DFT results

| Crystal | Symmetry | Functional | Result |
|---|---|---|---|
| tetragonal Na2Au intermetallic | I4/mcm | r²SCAN | share of sunlight that a flat surface absorbs 24 %; plasmonic quality −ε1/ε2 at 555 nm 3.24; reflectance at 555 nm 82 %; transmittance of daylight through a film 10 nm thick 66 %; contrast of the reflectance between polarisations at 555 nm 20 points |
| tetragonal CaMg4In5 intermetallic | P4/m | r²SCAN | share of sunlight that a flat surface absorbs 20 %; plasmonic quality −ε1/ε2 at 532 nm 1.15; reflectance at 532 nm 76 %; transmittance of daylight through a film 10 nm thick 18 %; contrast of the reflectance between polarisations at 532 nm 9 points |